DFT results

Compound & Symmetry & Functional & Result \\
\hline
Rb3CdZn2F9 & P-3m1 & DFT-r2SCAN & mean Bader charge (Rb) 0.90 e; mean Bader charge (Cd) 1.49 e; mean Bader charge (Zn) 1.52 e; mean Bader charge (F) -0.80 e \\
monoclinic C$_{12}$H$_8$CuN$_6$O$_7$ & C2/c & r²SCAN+rVV10 & mean Bader charge (Cu) 1.19 e; mean Bader charge (C) 0.39 e; mean Bader charge (O) -0.64 e; mean Bader charge (N) -0.39 e; mean Bader charge (H) 0.12 e \\
tetragonal Ni$_2$RuTi$_3$ & P4/mmm & DFT-r2SCAN & mean Bader charge (Ti) 1.35 e; mean Bader charge (Ni) -1.26 e; mean Bader charge (Ru) -1.53 e \\
cubic BaCaGaIn & F-43m & DFT-r2SCAN & mean Bader charge (Ba) 1.04 e; mean Bader charge (Ca) 1.33 e; mean Bader charge (In) -1.22 e; mean Bader charge (Ga) -1.16 e \\
monoclinic SbSe$_6$Tl$_3$Y$_2$ & C2/m & r²SCAN+rVV10 & mean Bader charge (Tl) 0.56 e; mean Bader charge (Y) 1.94 e; mean Bader charge (Sb) 1.07 e; mean Bader charge (Se) -1.11 e \\
cubic Ca$_3$Cu$_6$Ga$_2$ & Im-3m & DFT-r2SCAN & mean Bader charge (Ca) 1.30 e; mean Bader charge (Cu) -0.44 e; mean Bader charge (Ga) -0.54 e \\
Rb2SnSb2Se6 & P-3 & r²SCAN+rVV10 & mean Bader charge (Rb) 0.81 e; mean Bader charge (Sn) 1.41 e; mean Bader charge (Sb) 0.91 e; mean Bader charge (Se) -0.81 e \\
rhombohedral Br$_6$CsInNa$_2$ & R3 & r²SCAN+rVV10 & mean Bader charge (Cs) 0.86 e; mean Bader charge (Na) 0.88 e; mean Bader charge (In) 1.54 e; mean Bader charge (Br) -0.69 e \\